Calculated properties

DFT (PBEsol) predicts that FeMnNi3 (Cmcm) (remark: another spin order may be lower) has a net moment per formula unit of 8.08 μB. r2SCAN meta-GGA gives Zn3CrN4 (Pmn2_1) a magnetic moment per formula unit of 0.00 μB. rev-vdW-DF2 predicts that PtSi2 (Cmce) has a magnetic moment of 0.00 μB/formula unit. r2SCAN meta-GGA predicts that Fe2Rh3Si (P2/m) has a net magnetic moment of 7.3 μB/formula unit. r2SCAN+rVV10 gives SmI2Br (C2/m) (remark: 4f moments left out) a total magnetic moment of 0.00 μB per formula unit. r2SCAN+U predicts that Be2MoI2Cl5 (Pc) has a net magnetic moment of 0.00 μB per formula unit. HSE06 hybrid DFT predicts that CaAgAsO4 (Cmcm) has a magnetic moment of 0.00 μB/formula unit. r2SCAN meta-GGA predicts that inverse spinel dimagnesium titanate (Imma) has a total magnetic moment of 0.00 μB/formula unit.